DFT results

formula	space group	case	theory	remark	highest Γ-point phonon frequency [cm^-1]
Hf8Rh2AgAu	I4/mmm	-2% biaxial strain in the (110) plane	GGA-PBEsol	without LO-TO splitting	182